{"formula": "NbSi2", "sg": "Cmcm", "xc": "DFT (PBEsol)", "unit cell volume (12 atoms) [Å³]": 177.1, "volume per atom [Å³]": 14.76}
{"formula": "Ca₂TiO₄", "sg": "P4₁22", "xc": "DFT (r2SCAN)", "volume of the unit cell (Z = 4) [Å³]": 378.0}
{"formula": "Pd₃Pb", "sg": "Pm-3m", "xc": "DFT (r2SCAN)", "unit cell volume (4 atoms) [Å³]": 67.48}
{"formula": "YFe2B2", "sg": "I4/mmm", "xc": "MACE-MPA-0 (machine-learned potential)", "unit cell volume [Å³]": 124.2, "number of formula units Z": 2}
{"formula": "LiUCu₂P₂", "sg": "P-3m1", "xc": "DFT (PBE)", "cell volume [Å³]": 90.30, "number of formula units Z": 1}
{"formula": "gamma-Si₃N₄", "sg": "Fd-3m", "xc": "revPBE", "unit cell volume (Z = 8) [Å³]": 482.1}
{"formula": "RhB", "sg": "Immm", "xc": "PET-MAD-S 1.6 (machine-learned potential)", "volume of the conventional unit cell [Å³]": 85.37, "number of formula units Z": 4}
{"formula": "GdFe₄Al", "sg": "P6/mmm", "xc": "PBE+U", "volume of the conventional unit cell (Z = 3) [Å³]": 271.1}
{"formula": "NbV2C", "sg": "Cmcm", "xc": "DFT (r2SCAN)", "volume of the conventional unit cell [Å³]": 190.1, "number of formula units Z": 4, "volume per atom [Å³]": 11.88}
{"formula": "Cr3Au7", "sg": "C2/m", "xc": "DFT (PBEsol)", "remark": "not the ground state", "unit cell volume [Å³]": 328.1, "number of atoms in the cell": 20}
{"formula": "CdZnS2", "sg": "P-4m2", "xc": "DFT (PBEsol)", "volume of the unit cell [Å³]": 87.48, "number of atoms in the cell": 4, "volume per atom [Å³]": 21.87}
{"formula": "BeCdSnO4", "sg": "I-4", "xc": "SevenNet-0+D3(BJ) (machine-learned potential)", "unit cell volume [Å³]": 190.2, "number of atoms in the cell": 14}